Computed values

Within r²SCAN, BeGeAs2 (I-42d) is found to have a magnetization M of 0.00 μB per atom.

CsRbIrCl4Br2 (I-4m2) (+3.6% biaxial strain in the (001) plane) was studied in GAM, where its magnetization M equals 0.11 μB per atom.

Within r²SCAN, Os2La3O10 (No. 12) is found to have a magnetization M of 0.00 μB per atom.

IrCr2FeO8 (No. 65) was studied in r²SCAN+U, where its magnetization M equals 0.14 μB per atom.